Calculated properties

## ScSb2S4Br (C2/m)
r²SCAN+rVV10 results
energy above hull: 0.0 meV/atom
cohesive energy: 3.94 eV/atom
density: 4.16 g/cm³
formation energy with spin-orbit coupling: -0.986 eV/atom

## Li2CaCeF8 (I-4)
r²SCAN results
energy above hull: 0.0 meV/atom
cohesive energy: 5.16 eV/atom
density: 3.90 g/cm³

## CsAgCdO2 (Cmme)
r²SCAN results
energy above hull: 73 meV/atom
cohesive energy: 3.01 eV/atom
density: 6.04 g/cm³

## Mn3SiS2F6 (C2)
r²SCAN+U results
energy above hull: 60 meV/atom
density: 3.61 g/cm³

## Na2LiTl3I6 (C2/m)
r²SCAN+rVV10 results
energy above hull: 24 meV/atom
cohesive energy: 2.69 eV/atom
density: 5.47 g/cm³
formation energy with spin-orbit coupling: -1.007 eV/atom

## CrHfTaO6 (P42nm)
r²SCAN+U results
energy above hull: 23 meV/atom
density: 8.19 g/cm³
formation energy with spin-orbit coupling: -3.191 eV/atom

## Cu2Cd(SeO3)2Cl2 (C2/c)
r²SCAN+U results
energy above hull: 0.0 meV/atom
density: 4.66 g/cm³

## KRhTe2 (P-3m1)
r²SCAN+rVV10 results
energy above hull: 5 meV/atom
cohesive energy: 3.68 eV/atom
density: 5.94 g/cm³
formation energy with spin-orbit coupling: -0.732 eV/atom

## SiPI (Pca21)
r²SCAN+rVV10 results
energy above hull: 22 meV/atom
cohesive energy: 3.52 eV/atom
density: 3.62 g/cm³
formation energy with spin-orbit coupling: -0.243 eV/atom

## PtGe2Te2Se2 (C2/m)
r²SCAN+rVV10 results
energy above hull: 61 meV/atom
cohesive energy: 3.81 eV/atom
density: 7.06 g/cm³
formation energy with spin-orbit coupling: -0.276 eV/atom

## trithallium lead pentabromide (P212121)
r²SCAN+rVV10 results
energy above hull: 0.0 meV/atom
cohesive energy: 2.95 eV/atom
density: 6.98 g/cm³
formation energy with spin-orbit coupling: -0.912 eV/atom
expt.: density = 6.8 g/cm³ (orthorhombic)

## Ra(OH)Br (Pnma)
r²SCAN results
energy above hull: 0.0 meV/atom
cohesive energy: 4.14 eV/atom
density: 5.69 g/cm³
formation energy with spin-orbit coupling: -2.148 eV/atom

## Ba3B2N4 (P212121)
r²SCAN results
energy above hull: 0.0 meV/atom
cohesive energy: 5.41 eV/atom
density: 4.66 g/cm³

## GaPBr (R-3m)
r²SCAN+rVV10 results
energy above hull: 27 meV/atom
cohesive energy: 3.29 eV/atom
density: 4.03 g/cm³

## PtIrO4 (I41md)
r²SCAN results
energy above hull: 23 meV/atom
cohesive energy: 4.79 eV/atom
density: 11.6 g/cm³
formation energy with spin-orbit coupling: -0.797 eV/atom

## Li3GaN2 (Ia-3)
r²SCAN results
energy above hull: 0.0 meV/atom
cohesive energy: 3.52 eV/atom
density: 3.61 g/cm³
expt.: density = 3.35 g/cm³ (cubic, experimental, not X-ray density)